DFT results

* HfV2O6 (space group C2/m): r2SCAN+U density 5.10 g/cm³, energy above competing phases 57 meV/atom
* amorphous Si21.7Bi13.9O64.3: r2SCAN+rVV10 (remark: a learned potential made the glass) density 4.99 g/cm³
* Ca2Ti3O8 (space group C2/m): r2SCAN+U density 3.64 g/cm³, energy above competing phases 6 meV/atom
* Ba6MgAg (space group I4/mmm, no. 139): DFT (r2SCAN) density 3.79 g/cm³
* YCoGa3Ge (space group I4/mmm): DFT (r2SCAN) density 7.03 g/cm³, energy above competing phases 139 meV/atom, cohesive energy 3.90 eV/atom, states at Fermi level 0.35 per eV per atom
* LaN2 (space group C2/c, no. 15): r2SCAN+rVV10 density 6.39 g/cm³, energy above competing phases -51 meV/atom, cohesive energy 5.74 eV/atom, states at Fermi level 0.50 per eV per atom
* La2NiAlO6 (space group C2/m, no. 12): r2SCAN+U density 6.80 g/cm³
* CsPt4Si4 (space group I4/m, no. 87): DFT (r2SCAN) density 9.86 g/cm³, energy above competing phases 82 meV/atom, cohesive energy 5.26 eV/atom, states at Fermi level 0.23 per eV per atom
* Ge4As2Te7 (space group R-3m, no. 166): r2SCAN+rVV10 density 6.30 g/cm³; vs experiment: density = 6.3 g/cm³ (trigonal, X-ray density)
* Cs2MgS3 (space group P-1, no. 2): r2SCAN+rVV10 density 3.35 g/cm³, energy above competing phases 49 meV/atom, cohesive energy 3.40 eV/atom
* AgHg2BSe4 (space group I-4, no. 82): r2SCAN+rVV10 density 7.31 g/cm³
* BaMnCrO6 (space group P6_3mc, no. 186): r2SCAN+U density 4.56 g/cm³, energy above competing phases 331 meV/atom
* YPdIn (space group P-62m, no. 189): DFT (r2SCAN) density 7.89 g/cm³, energy above competing phases -44 meV/atom, cohesive energy 4.44 eV/atom, states at Fermi level 0.76 per eV per atom
* K2Hf4Zr2C3O6 (space group C2/m, no. 12): DFT (r2SCAN) density 7.47 g/cm³, energy above competing phases 52 meV/atom, cohesive energy 6.96 eV/atom, states at Fermi level 0.15 per eV per atom
* Ba4AuIn (space group C2/c): DFT (r2SCAN) density 5.24 g/cm³
* amorphous Si90Li5Ti5 oxide: r2SCAN+rVV10 (remark: a learned potential made the glass) density 2.281 g/cm³, Young's modulus 66.733 GPa, mean coordination of the cations 4.019, mean bond length 1.651 Å, formation energy -2.966 eV/atom
* perovskite YTiO3: r2SCAN+U density 5.28 g/cm³, energy above competing phases -42 meV/atom
* NbPtAl (space group P-62m, no. 189): DFT (r2SCAN) density 10.59 g/cm³, cohesive energy 5.96 eV/atom, states at Fermi level 0.423 per eV per atom
* GeP2 (space group Pa-3, no. 205): DFT (r2SCAN) density 4.207 g/cm³, mean distance to the nearest neighbour 2.256 Å, lattice constant a 5.967 Å, mean distance from the P site to its first shell of neighbours 2.123 Å
* EuMn7O12 (space group Im-3): r2SCAN+U density 5.87 g/cm³
* LiSrIn4 (space group Cmcm): r2SCAN+rVV10 density 6.13 g/cm³, energy above competing phases 54 meV/atom, cohesive energy 2.76 eV/atom, states at Fermi level 0.31 per eV per atom
* WSb6O12 (space group R-3, no. 148): DFT (r2SCAN) density 5.84 g/cm³, energy above competing phases 33 meV/atom, cohesive energy 4.59 eV/atom
* amorphous La18.3Hf16.5Y1.8O63.3: r2SCAN+rVV10 (remark: a learned potential made the glass) density 7.482 g/cm³, Young's modulus 103 GPa, mean coordination of the cations 6.51, mean bond length 2.312 Å, formation energy -3.76 eV/atom
* Ba2Ti2O5 (space group P4/mmm): r2SCAN+U density 5.75 g/cm³
* Cu4CdZnGe2O8 (space group P2): DFT (r2SCAN) density 6.26 g/cm³, energy above competing phases 47 meV/atom, cohesive energy 4.25 eV/atom
* NaLiBi (space group P-62m): r2SCAN+rVV10 density 5.38 g/cm³, energy above competing phases 35 meV/atom, cohesive energy 2.26 eV/atom, states at Fermi level 0.35 per eV per atom
* Zn3SnO5 (space group Pmc2_1, no. 26): r2SCAN+rVV10 density 6.26 g/cm³, energy above competing phases 64 meV/atom, cohesive energy 4.23 eV/atom
* BaVO3 (space group P6_3/mmc, no. 194): DFT (PBEsol) density 6.23 g/cm³, energy above competing phases 46 meV/atom, states at Fermi level 0.35 per eV per atom
* TaNbPdAu (space group P4mm, no. 99): DFT (r2SCAN) (remark: elastically unstable) density 14.1 g/cm³
* ReFe (space group Pmma, no. 51): DFT (PBEsol) density 16.49 g/cm³, mean distance to the nearest neighbour 2.548 Å, lattice constant a 4.160 Å, lattice constant b 2.628 Å, lattice constant c 4.459 Å, mean distance from the Re site to its 12 nearest neighbours 2.589 Å
* NiGe4 (space group Cmmm, no. 65), nonmagnetic calculation: DFT (r2SCAN) density 6.82 g/cm³, cohesive energy 3.78 eV/atom, states at Fermi level 0.401 per eV per atom
* Rh3PdGa2 (space group P2/m, no. 10): DFT (r2SCAN) density 11.06 g/cm³, mean distance to the nearest neighbour 2.579 Å, lattice constant a 4.447 Å, lattice constant b 2.905 Å, lattice constant c 6.551 Å, β of the conventional cell 100.4 °